triclinic SnAg2BaTeSe3 (No. 1) / r²SCAN+rVV10 and r²SCAN (remark: signs depend on the cell's orientation) / piezoelectric coefficient d31: 1.5 pC/N / piezoelectric coefficient d32: -5.9 pC/N / piezoelectric coefficient d33: 2.7 pC/N / piezoelectric coefficient d34: -17.9 pC/N / piezoelectric coefficient d35: 8.9 pC/N / piezoelectric coefficient d36: -16.3 pC/N
Sn3W(PO4)6 (R3) / DFT (r2SCAN) (remark: signs depend on the cell's orientation) / piezoelectric coefficient d11: -0.2 pC/N / piezoelectric coefficient d14: -2.0 pC/N / piezoelectric coefficient d15: 4.1 pC/N / piezoelectric coefficient d22: 0.7 pC/N / piezoelectric coefficient d31: 0.5 pC/N / piezoelectric coefficient d33: -0.5 pC/N
monoclinic NH4BAsO4F (No. 9) / r²SCAN+rVV10 and r²SCAN (remark: signs depend on the cell's orientation) / piezoelectric coefficient d31: 0.5 pC/N / piezoelectric coefficient d32: -0.6 pC/N / piezoelectric coefficient d33: 3.5 pC/N / piezoelectric coefficient d35: 1.8 pC/N
monoclinic TiZr2Pb3O9 (No. 8) / DFT (r2SCAN) (remark: signs depend on the cell's orientation) / piezoelectric coefficient d11: 33.1 pC/N / piezoelectric coefficient d12: 7.8 pC/N / piezoelectric coefficient d13: -24.8 pC/N / piezoelectric coefficient d15: 13.7 pC/N / piezoelectric coefficient d24: -57.8 pC/N / piezoelectric coefficient d26: 213 pC/N
NiCr3(PO4)4 (Pm) / r²SCAN+U and HSE06 (remark: signs depend on the cell's orientation) / piezoelectric coefficient d11: 0.1 pC/N / piezoelectric coefficient d12: 0.2 pC/N / piezoelectric coefficient d13: 0.0 pC/N / piezoelectric coefficient d15: 0.8 pC/N / piezoelectric coefficient d24: -2.5 pC/N / piezoelectric coefficient d26: 3.5 pC/N
γ-CdO2H2 / DFT (r2SCAN) (remark: signs depend on the cell's orientation) / piezoelectric coefficient d11: -10.9 pC/N / piezoelectric coefficient d12: -1.8 pC/N / piezoelectric coefficient d13: 8.5 pC/N / piezoelectric coefficient d15: 8.9 pC/N / piezoelectric coefficient d24: -6.9 pC/N / piezoelectric coefficient d26: -23.4 pC/N
monoclinic V2ZnCuO7 (No. 5) / r²SCAN and HSE06 (remark: signs depend on the cell's orientation) / piezoelectric coefficient d34: -2.8 pC/N / piezoelectric coefficient d36: -0.9 pC/N
WMoSe3S (P-6m2) / r²SCAN+rVV10 and r²SCAN (remark: signs depend on the cell's orientation) / piezoelectric coefficient d22: 0.5 pC/N
monoclinic Al3FeSr2O8 (No. 4) / r²SCAN+U and HSE06 (remark: signs depend on the cell's orientation) / piezoelectric coefficient d14: -1.9 pC/N / piezoelectric coefficient d16: -1.7 pC/N / piezoelectric coefficient d21: 4.1 pC/N / piezoelectric coefficient d22: -10.4 pC/N / piezoelectric coefficient d23: -0.6 pC/N / piezoelectric coefficient d25: -2.6 pC/N
trigonal MnZnS2 (No. 156) / r²SCAN and HSE06 (remark: signs depend on the cell's orientation) / piezoelectric coefficient d15: 5.8 pC/N / piezoelectric coefficient d22: -1.0 pC/N / piezoelectric coefficient d31: 1.7 pC/N / piezoelectric coefficient d33: -2.8 pC/N
tetragonal Bi2Ni4Zr3Sb2 (No. 121) / DFT (r2SCAN) (remark: signs depend on the cell's orientation) / piezoelectric coefficient d14: -1.8 pC/N / piezoelectric coefficient d36: -1.3 pC/N
monoclinic RhSi3P3 (No. 4) / DFT (r2SCAN) (remark: signs depend on the cell's orientation) / piezoelectric coefficient d34: -0.1 pC/N / piezoelectric coefficient d36: -0.9 pC/N
orthorhombic AlNiS2 (No. 24) / r²SCAN+U and HSE06 (remark: signs depend on the cell's orientation) / piezoelectric coefficient d34: 0.6 pC/N / piezoelectric coefficient d36: 0.2 pC/N
triclinic Mo4La5O16 (No. 1) / r²SCAN+U and PBEsol+U (remark: signs depend on the cell's orientation) / piezoelectric coefficient d11: 1.2 pC/N / piezoelectric coefficient d12: -0.2 pC/N / piezoelectric coefficient d13: -0.9 pC/N / piezoelectric coefficient d14: -0.2 pC/N / piezoelectric coefficient d15: -4.4 pC/N / piezoelectric coefficient d16: 0.8 pC/N
rhombohedral ordered Cd0.5Zn0.5Te0.5Se0.5 (No. 160) / r²SCAN+rVV10 and r²SCAN (remark: signs depend on the cell's orientation) / piezoelectric coefficient d15: -2.9 pC/N / piezoelectric coefficient d22: 1.6 pC/N / piezoelectric coefficient d31: 0.0 pC/N / piezoelectric coefficient d33: 0.7 pC/N
monoclinic ordered Hf0.5Zr0.5Se0.5S2.5 (No. 6) / r²SCAN+rVV10 and r²SCAN (remark: signs depend on the cell's orientation) / piezoelectric coefficient d11: 3.0 pC/N / piezoelectric coefficient d12: -0.2 pC/N / piezoelectric coefficient d13: -0.6 pC/N / piezoelectric coefficient d15: 0.1 pC/N / piezoelectric coefficient d24: 3.7 pC/N / piezoelectric coefficient d26: -0.6 pC/N
tetragonal CaLi2GeO4 (No. 121) / DFT (r2SCAN) (remark: signs depend on the cell's orientation) / piezoelectric coefficient d14: -9.7 pC/N / piezoelectric coefficient d36: -39.9 pC/N
tetragonal GaHg2AgS4 (No. 121) / DFT (r2SCAN) (remark: signs depend on the cell's orientation) / piezoelectric coefficient d14: -31.9 pC/N / piezoelectric coefficient d36: -12.2 pC/N
trigonal Sn2MgLa6S14 (No. 143) / DFT (r2SCAN) (remark: signs depend on the cell's orientation) / piezoelectric coefficient d11: 0.1 pC/N / piezoelectric coefficient d14: 0.3 pC/N / piezoelectric coefficient d15: 2.8 pC/N / piezoelectric coefficient d22: -0.6 pC/N / piezoelectric coefficient d31: 18.2 pC/N / piezoelectric coefficient d33: -42.9 pC/N
orthorhombic Ba3ZnB5O14P (No. 31) / DFT (r2SCAN) (remark: signs depend on the cell's orientation) / piezoelectric coefficient d15: 2.8 pC/N / piezoelectric coefficient d24: -10.1 pC/N / piezoelectric coefficient d31: 3.9 pC/N / piezoelectric coefficient d32: -2.4 pC/N / piezoelectric coefficient d33: -1.7 pC/N